{"formula": "lithium selenogallate", "sg": "P-4m2, no. 115", "xc": "SevenNet-l3i5 (machine-learned potential)", "cell volume V (Z = 1) [Å³]": 95.24}
{"formula": "SnCuP", "sg": "P3m1, no. 156", "xc": "r2SCAN+rVV10", "cell volume V (Z = 1) [Å³]": 62.22, "volume per atom [Å³]": 20.74}